First-principles data

BeBr2 [Ibam] | PBE+D3(BJ) | E_form: -1.18 eV per atom [experiment: formation enthalpy -1.221 eV/atom (298.15 K)]
CrB-type TaB | r²SCAN (remark: without LO-TO splitting) | ω_max(Γ): 602 cm⁻¹